DFT results

Calculations on Tl2Mg3Cl8 in #12 with r2SCAN+rVV10 yield a cell volume (Z = 2) of 696.3 Å³ and a volume per atom of 26.78 Å³. Calculations on Bi2ThO5 in C2/m with r2SCAN+U yield a cell volume (16 atoms) of 264.5 Å³. With r2SCAN, we obtain for K2RbErI6 in R3 a cell volume (hexagonal axes, Z = 3) of 1475 Å³. Calculations on MgCd2ZnS3Te in Pm with r2SCAN yield a cell volume of 202.9 Å³ and a number of formula units Z of 1. With r2SCAN+rVV10, we obtain for BaMg5P4 in #11 a cell volume (20 atoms) of 446.2 Å³ and a volume per atom of 22.31 Å³. Calculations on kyawthuite (BiSbO4) in C2/c with MS2 yield a cell volume (24 atoms) of 314.4 Å³. With r2SCAN, we obtain for Fe5Sb2As2 in Imm2 a cell volume of 292.9 Å³, a number of atoms in the cell of 18 and a volume per atom of 16.27 Å³. Calculations on CsBiCoO4 in #173 with r2SCAN+U yield a cell volume of 294.8 Å³ and a number of atoms in the cell of 14. With rVV10, we obtain for Cu2In2SnSb in P-4m2 a cell volume (Z = 1) of 140.3 Å³. Calculations on tungsten triselenide in #130 with r2SCAN yield a cell volume (16 atoms) of 480.8 Å³ and a volume per atom of 30.05 Å³. Calculations on rocksaline MgMoN2 with r2SCAN yield a cell volume (8 atoms) of 77.19 Å³. With r2SCAN, we obtain for CsYF3 in Pm-3m a cell volume of 98.05 Å³ and a number of atoms in the cell of 5. Calculations on Zr2NbN3 in #164 with PET-OMat-S (machine-learned potential) yield a cell volume of 70.47 Å³ and a number of formula units Z of 1. With MACE-MPA-0 (machine-learned potential), we obtain for CsMgAuSeS in #12 a cell volume (Z = 4) of 613.1 Å³ and a volume per atom of 30.66 Å³. With TPSS, we obtain for CaRu2Ge2 in #139 a cell volume (Z = 2) of 181.7 Å³. Calculations on LaTiTaO6 in #8 with r2SCAN+rVV10 yield a cell volume of 247.7 Å³ and a number of atoms in the cell of 18.